DFT results

TaSb3S8 [R-3m] | r2SCAN+rVV10 | unscreened plasma energy of free electrons: 2.94 eV | least unscreened plasma energy over polarisations: 0.74 eV | lowest plasmon: 19.54 eV | sunlight absorbed by an opaque piece: 65 % | daylight through a 10 nm film: 66 % | width of hyperbolic range: 0.30 eV